{"compound": "Gd3CuSiS7", "space_group": "P6_3, No. 173", "system": "for T = 600 K", "method": "DFT-r2SCAN", "median phonon MFP for thermal transport [nm]": 24, "median phonon group velocity (heat-carrying modes) [km/s]": 2.4, "median τph (heat carriers) [ps]": 8.2}
{"compound": "FeRhO4", "space_group": "P2_1/c, No. 14", "method": "DFT-HSE06", "calculated Eg (one spin channel) [eV]": 2.45}